DFT results

harmonic phonons in HSE06 (as a correction to r2SCAN's) gives Sr2Ge (space group Fm-3m) (element: Ge) an upper-to-lower edge frequency ratio of the lowest phonon band gap (HSE06, 1 if no gap) of 1, a HSE06 zero-point energy of 18.9 meV per atom, a vibrational contribution to the entropy at T = 298 K at the HSE06 level of 133.5 J/(mol K), a CV (298 K, harmonic, HSE06) of 73.2 J/(mol K), a HSE06 Ge-projected mean phonon frequency of 114 cm-1 and a HSE06 mean force constant of Ge of 58 N/m.